Simulation summary

With DFT-r2SCAN, we obtain for pyrochlore Tl2Ru2O7 a magnetization M of 0.00 Bohr magnetons per atom.